thallium(III) selenide (C2/c)
functional: HSE06 with spin–orbit coupling
carrier concentration n = p in the undoped material at 600 K: 5.7e+15 per cm³
carrier concentration n = p in the undoped material at 900 K: 2.9e+17 per cm³

magnesium tetraphosphide (P21/c)
functional: HSE06 with spin–orbit coupling
carrier concentration n = p in the undoped material at 600 K: 5.1e+14 per cm³
carrier concentration n = p in the undoped material at 900 K: 5.5e+16 per cm³

Cu3VSe2S2 (Cmm2)
functional: HSE06 with spin–orbit coupling
carrier concentration n = p in the undoped material at 900 K: 5.6e+15 per cm³

CdGeAsP (Cc)
functional: r²SCAN with spin–orbit coupling
remark: The undoped crystal's own electrons and holes change the coefficient by 10 μV/K or more up to 10¹⁸ per cm³ at 900 K, and the second set's often at heavier doping and lower temperature too. Those values hang on the gap, and on giving electrons and holes the same relaxation time. r2SCAN usually makes a gap too narrow. HSE06 gives these bands a gap of 1.06 eV
carrier concentration n = p in the undoped material at 600 K: 1.1e+16 per cm³
carrier concentration n = p in the undoped material at 900 K: 2.2e+17 per cm³

palladium(II) bromide (C2/c)
functional: HSE06 with spin–orbit coupling
carrier concentration n = p in the undoped material at 900 K: 2.5e+15 per cm³

BaP4Te2 (Pnma)
functional: r²SCAN with spin–orbit coupling
remark: The undoped crystal's own electrons and holes change the coefficient by 10 μV/K or more up to 10¹⁸ per cm³ at 900 K, and the second set's often at heavier doping and lower temperature too. Those values hang on the gap, and on giving electrons and holes the same relaxation time. r2SCAN usually makes a gap too narrow. HSE06 gives these bands a gap of 1.64 eV
carrier concentration n = p in the undoped material at 900 K: 8.3e+16 per cm³

vanadyl phosphate (P4/n)
functional: r²SCAN with spin–orbit coupling
carrier concentration n = p in the undoped material at 900 K: 8.6e+15 per cm³